Calculated properties

* AgZnVO4 [I-4], +1.6% biaxial strain in the (100) plane: hybrid DFT (HSE06) frequency of the lowest Γ-point optical mode (negative values denote imaginary frequencies) 58.04 cm⁻¹
* AlGa₂As₃ [No. 119], +2.4% biaxial strain in the (001) plane, other dimensions held: DFT (r2SCAN) frequency of the lowest Γ-point optical mode (negative values denote imaginary frequencies) 83.39 cm⁻¹
* Na₂KSbO₄ [No. 121]: DFT-PBEsol frequency of the lowest Γ-point optical mode (negative values denote imaginary frequencies) 103.3 cm⁻¹, average high-frequency dielectric constant 2.881, average κL at 300 K 2.146 W m-1 K-1, basal-plane (⊥ c) lattice thermal conductivity at T = 300 K 2.480 W m-1 K-1, lattice thermal conductivity κL along c at 300 K 1.478 W m-1 K-1, average lattice thermal conductivity of the isotopically pure crystal at 300 K 2.147 W m-1 K-1
* Al₂CuNiPt₂Ti₂ [No. 115], -3% uniaxial strain along [001]: MACE-MPA-0 (machine-learned potential) frequency of the lowest Γ-point optical mode (negative values denote imaginary frequencies) -71.04 cm⁻¹
* Zn₃CdSe₄ [No. 115]: DFT-PBEsol frequency of the lowest Γ-point optical mode (negative values denote imaginary frequencies) 43.81 cm⁻¹
* La₂AsSe [No. 123]: DFT (LDA) frequency of the lowest Γ-point optical mode (negative values denote imaginary frequencies) 78.07 cm⁻¹
* AuEuGe [No. 187]: DFT-PBEsol frequency of the lowest Γ-point optical mode (negative values denote imaginary frequencies) 87.72 cm⁻¹
* Ni₂CoFe [No. 123]: MACE-MPA-0 (machine-learned potential) frequency of the lowest Γ-point optical mode (negative values denote imaginary frequencies) 179.9 cm⁻¹
* ZnMo₂Ti₃ [No. 65]: DFT-PBEsol frequency of the lowest Γ-point optical mode (negative values denote imaginary frequencies) 126.4 cm⁻¹, dimensionless electron–phonon coupling λel-ph 0.568, conduction-electron mean free path at 300 K 3.855 nm
* hcp Fe [No. 194], +1.5% biaxial strain in the (11-20) plane: DFT (LDA) frequency of the lowest Γ-point optical mode (negative values denote imaginary frequencies) 242.7 cm⁻¹
* CaPt2AlSn [P4/nmm]: DFT (r2SCAN) frequency of the lowest Γ-point optical mode (negative values denote imaginary frequencies) 43.60 cm⁻¹
* Hg₃CdO₄ [No. 6]: r2SCAN+D3(BJ) (remark: doubtful) frequency of the lowest Γ-point optical mode (negative values denote imaginary frequencies) 20.90 cm⁻¹